{"compound": "SnGe2Si7", "space_group": "R3m", "method": "HSE06", "electron effective mass [mₑ]": 0.28}
{"compound": "K3YNb2O8", "space_group": "P-3m1", "method": "SCAN+rVV10", "electron effective mass [mₑ]": 1.02}
{"compound": "anatase TiO2", "method": "r2SCAN", "electron effective mass [mₑ]": 0.66, "observed": "electron mass = 1 m_e (anatase, single crystal)"}
{"compound": "Na2LaAcTe4", "space_group": "P2/m", "method": "r2SCAN+rVV10", "electron effective mass [mₑ]": 0.54}
{"compound": "CH3O3PSn", "space_group": "P21/c", "method": "r2SCAN+rVV10", "electron effective mass [mₑ]": 0.96}
{"compound": "Ca4PS2Br", "space_group": "P2/m", "method": "r2SCAN", "electron effective mass [mₑ]": 0.45}
{"compound": "LiAlSe2", "space_group": "Pna21", "method": "r2SCAN+rVV10", "electron effective mass [mₑ]": 0.35}
{"compound": "PdIr2O6", "space_group": "P321", "method": "r2SCAN", "electron effective mass [mₑ]": 3.60}
{"compound": "Cs4Zn2PbGe", "space_group": "Amm2", "method": "r2SCAN", "electron effective mass [mₑ]": 0.36}
{"compound": "EuGaF6", "space_group": "Fm-3m", "method": "r2SCAN", "electron effective mass [mₑ]": 13.00}
{"compound": "ordered SrZr0.25Ti0.75O3", "space_group": "P4/mmm", "method": "r2SCAN", "electron effective mass [mₑ]": 0.71}
{"compound": "Cu2MoTe4", "space_group": "I-42m", "method": "r2SCAN+rVV10", "electron effective mass [mₑ]": 1.10}
{"compound": "ε-Bi2O3", "system": "biaxially strained by -2.4% in the (001) plane", "method": "PBEsol", "electron effective mass [mₑ]": 0.51}
{"compound": "HgVO3", "space_group": "P-1", "method": "r2SCAN+rVV10", "electron effective mass [mₑ]": 1.90}
{"compound": "NaAu3ZrTe4", "space_group": "P-42m", "system": "-1.2% biaxial strain in the (100) plane", "method": "mTASK", "remark": "doubtful", "electron effective mass [mₑ]": 2.55}
{"compound": "YbO2", "space_group": "C2/m", "method": "r2SCAN", "electron effective mass [mₑ]": 29.00}
{"compound": "C18H16CuNa2O16", "space_group": "P-1", "method": "r2SCAN+rVV10", "electron effective mass [mₑ]": 47.00}
{"compound": "NaCaYF6", "space_group": "P3", "method": "PBEsol", "electron effective mass [mₑ]": 0.57}
{"compound": "Cs2PaNp3O12", "space_group": "P-1", "method": "r2SCAN", "electron effective mass [mₑ]": 5.50}
{"compound": "Sc2In2AlN5", "space_group": "R3m", "method": "HSE06", "electron effective mass [mₑ]": 0.57}
{"compound": "ordered Ga0.75Al0.25N", "space_group": "P3m1", "system": "uniaxially strained by -0.8% along [0001]", "method": "r2SCAN", "electron effective mass [mₑ]": 0.22}